{"formula": "LiRhO2", "sg": "Fd-3m", "case": "n-type conduction", "xc": "HSE06+SOC", "S (300 K, doping 1e+18 cm⁻³) [μV/K]": -652, "S (300 K, doping 1e+19 cm⁻³) [μV/K]": -454, "S (300 K, doping 1e+20 cm⁻³) [μV/K]": -260, "S (300 K, doping 1e+21 cm⁻³) [μV/K]": -98}
{"formula": "Zr2CrFe3", "sg": "R-3m", "xc": "PET-OMat-S (machine-learned potential)", "remark": "not the ground state", "elastic stiffness constant C44 [GPa]": 37.89, "VRH Poisson's ratio": 0.319, "longitudinal wave speed c_L in a polycrystal [km s⁻¹]": 4.776, "transverse elastic wave velocity in the polycrystal [km s⁻¹]": 2.462, "Debye temperature from elastic constants [K]": 338.9}